Computed values

crystal; space group; system; lab value; theory; remark; result
YCoIn2; #63; -; -; PBEsol; without LO-TO splitting; highest-frequency Γ mode without LO–TO splitting 206 cm⁻¹
Sr2Al7Sn; #115; -; -; r2SCAN; -; electronic density of states N(EF) with SO coupling 0.24 per eV per atom
Cd2HgS2Te; #44; neutral point defect S_Te, 30-atom cell, chemical potentials of the pure elements; -; BLYP; doubtful: it includes the strain energy of another functional's geometry; ΔEf -0.64 eV
ScCu4Ag; #216; -; -; r2SCAN; -; "plasma frequency 4.27 eV; rms electron group velocity at EF 3.95 ×10⁵ m/s; λ × ρ0 12.1 ×10⁻¹⁶ Ω m²"
copper zinc silicon selenide; #31; point defect Pb_Zn, sublattice concentration 1/4; -; PBEsol; -; substitution energy E_sub 1.03 eV
Ba2Mg3H10; #12; -; -; r2SCAN; -; E_f -0.47 eV/atom
RuAl2; Fddd; -0.75% uniaxial strain along [010]; -; MACE-MPA-0 (machine-learned potential); -; lowest q = 0 optical phonon frequency ν_opt (minus sign if imaginary) 129.2 cm⁻¹
TiHg2Cd; #123; neutral point defect v_Cd, periodic cell with 32 atoms; -; PBEsol; -; "DOS near EF (about ±0.4 eV) 0.862 states/eV per atom; electron spin polarization in an energy window around EF -0.63 %; total spin moment per cell 6.281 μB; maximum local spin moment 0.739 μB"
RaAl2O4; #182; -; -; r2SCAN; -; E_f -3.29 eV/atom
Ni6GeAs; #123; -; -; r2SCAN; -; "Ni 3d PDOS at EF (states/eV/Ni atom) 0.60; Ge 4s PDOS at EF (states/eV/Ge atom) 0.016; Ge 4p PDOS at EF (states/eV/Ge atom) 0.18; As 4s PDOS at EF (states/eV/As atom) 0.024; As 4p PDOS at EF (states/eV/As atom) 0.49"
LaGaO2; P21/m; -; -; r2SCAN; -; E_f -2.62 eV/atom
TiSnGeO6; P-31c; -; -; r2SCAN; -; "in-plane (ab) electron effective mass 1.2 m_e; effective electron mass in the c direction 0.89 m_e"
Pb3SnTe4; P4/mmm; electrons; -; r2SCAN + spin-orbit coupling; The undoped crystal's own electrons and holes change the coefficient by 10 μV/K or more up to 10¹⁹ per cm³ at 300 K, up to 10¹⁹ at 600 K and up to 10²⁰ at 900 K, and the second set's often at heavier doping and lower temperature too. Those values hang on the gap, and on giving electrons and holes the same relaxation time. r2SCAN usually makes a gap too narrow. HSE06 gives these bands a gap of 0.06 eV; "(PF/τ)_max (300 K) 7.3 ×10¹⁰ W/(m K² s); (PF/τ)_max (600 K) 28 ×10¹⁰ W/(m K² s); (PF/τ)_max (900 K) 60 ×10¹⁰ W/(m K² s)"
junction between InxAl1−xAs (x = 0.25) and AlAs1−xPx (x = 0.75) on a (001) GaAs substrate; -; -; -; HSE06 + spin-orbit coupling; -; "conduction band offset (second layer relative to the first layer) -0.414 eV; valence band offset (first layer relative to the second layer) 0.493 eV; theoretical Eg(first layer) 1.791 eV; theoretical Eg(second layer) 1.870 eV"
Nb4Si3GeSe4; #121; -; -; rVV10; -; volume 19.3 Å3/atom
Rh2SnP; #59; -; -; r2SCAN; -; "unscreened Drude plasma energy 4.73 eV; unscreened plasma energy (minimum over polarisation directions) 4.17 eV; ħω of the lowest plasmon 19.49 eV; opaque-surface solar absorptance α_sol 45 %; luminous transmittance T_lum for a 10 nm thin film 26 %; width of the hyperbolic region 0.00 eV"
ScWN3; P21/m; -; -; r2SCAN; -; largest ωLO among the polar modes 977 cm⁻¹
Li2B6O9F2; #9; point defect v_F, 4a site at x = 0.27, y = 0.36, z = 0.15, growth conditions giving the lowest defect formation energy; -; r2SCAN with HSE06 band edges; further charges may be stable; "formation energy E_f of the defect with charge +1 for a Fermi level at the top of the valence band -3.57 eV; formation energy E_f of the defect with charge 0 for a Fermi level at the top of the valence band 2.32 eV; formation energy E_f of the defect with charge -1 for a Fermi level at the top of the valence band 9.46 eV"
Ti2VAl; #63; -; -; r2SCAN; -; theoretical E_gap 0.00 eV
NiAs-type MgSe; P63/mmc; -; MgSe (zinc blende, F-43m): band gap = 4.05 eV (300 K); HSE06; -; "theoretical smallest direct band-gap energy Eg,dir 3.46 eV; theoretical SOC-corrected band gap 3.22 eV"
MgCoGe; #129; -; -; r2SCAN; -; E_f -0.21 eV/atom
Ba3(BO3)P; #194; -; -; r2SCAN; -; "pressure shift rate of the highest-frequency vibrational mode 7.0 cm-1/GPa; mode Grüneisen parameter of the highest-frequency phonon 0.27; min. Grüneisen γ (modes ≥ 50 cm-1) -0.05; K 46 GPa"
Cs3(B12H12)Cl; R-3m; (10-11) surface, ending in half a plane of Cs2Cl over H, from the bulk band edges; -; r2SCAN; -; surface ionisation energy 5.67 eV
Sr4SnP; #123; -; -; PBEsol; -; volume 35.8 Å3/atom